Calculated properties

N12 predicts that TaTi₂Mo₃Al₂ (space group C2, no. 5) has a cell volume V of 249.0 Å³ and a number of atoms in the cell of 16.
r²SCAN+rVV10 predicts that Co₂FeRuS₅ (space group I-4, no. 82) has a conventional cell volume of 2265 Å³, a number of formula units Z of 16 and a volume per atom of 15.73 Å³.